First-principles data

According to r²SCAN, ScPt<sub>3</sub>B [Cmm2] has a logarithmic average phonon frequency ω<sub>log</sub> in r2SCAN of 11.6 meV, a clean-limit London penetration depth (r2SCAN) of 65 nm, a ξ<sub>0</sub> (clean limit, r2SCAN) of 1159 nm and a λ⟨ω²⟩ (r2SCAN) of 267 meV².